Calculated properties

[DFT (PBE)] TlHg2InTe4 (I-42m): magnetic moment = 0.00 μB per formula unit
[DFT (r2SCAN)] CuCo₄C₄ (P-3m1, no. 164) (remark: the magnetic order is undecided): magnetic moment = 0.00 μB/formula unit
[DFT (PBEsol)] Ca₅GeSi₂ (I4/mcm, no. 140): total magnetization = 0.00 μB per formula unit
[DFT (r2SCAN)] nickel monosilicide (Pmmn, no. 59): net moment = 0.00 μB/formula unit
[r2SCAN+rVV10] PrSbTe (P4/nmm, no. 129) (remark: other calculations of this phase find no net moment): net magnetic moment = 1.98 μB/formula unit
[PW91] vanadium(IV) oxide(B): total magnetic moment per formula unit = 1.00 μB
[optPBE-vdW] ScTiCo2 (Fm-3m): magnetic moment = 0.92 μB per formula unit
[optB86b-vdW] MgBiO₂Br (P4mm, no. 99): net moment per formula unit = 0.00 μB